Simulation summary

[DFT-r2SCAN] CaRh4Ga2Si (R-3m): absorption of a small sphere in water (400 to 700 nm) = 17 μm²/μm³, absorption of a small sphere in water (700 to 1350 nm) = 6.0 μm²/μm³